Simulation summary

Within PBE+U, tetragonal FeAgRb2F6 (space group No. 139) is found to have a total spin moment of 0.00 μB/formula unit.

Within optB86b-vdW, rhombohedral Cs2ZrB2O6 (space group No. 166) is found to have a net moment of 0.00 μB per formula unit.

Within r²SCAN, orthorhombic Pt5BaGe2 (space group No. 62) is found to have a net moment per formula unit of 0.00 μB.

Within r2SCAN+rVV10, trigonal Zn3Ge2Te6 (space group No. 156) is found to have a magnetic moment of 0.00 μB per formula unit.

Within HSEsol, A15 V3Ga (space group Pm-3n) (remark: in its own antiferromagnetic order) is found to have a net moment of 0.00 μB/formula unit.

Within r²SCAN, CdGa2Te4 (space group P-421m) is found to have a total magnetic moment of 0.00 μB/formula unit.

Within BEEF-vdW, tetragonal Co2LaBaO5 (space group No. 123) (remark: another spin order may be lower) is found to have a net moment of 5.52 μB per formula unit.

hexagonal MnSc6As2 (space group No. 189) was studied in r²SCAN, where its total spin moment equals 1.50 μB per formula unit.

monoclinic Sr2CO3F2 (space group No. 8) was studied in r²SCAN, where its magnetic moment equals 0.00 μB/formula unit.

orthorhombic Mn2YB6 (space group No. 71) was studied in r²SCAN (remark: other calculations of this phase find no net moment), where its net moment equals 3.48 μB per formula unit.

cubic Hg3Se2Br2 (space group No. 199) was studied in r2SCAN+rVV10, where its magnetic moment per formula unit equals 0.00 μB.

orthorhombic Sn3Ba8Sb4O24 (space group No. 65) was studied in r²SCAN, where its magnetic moment equals 0.00 μB per formula unit.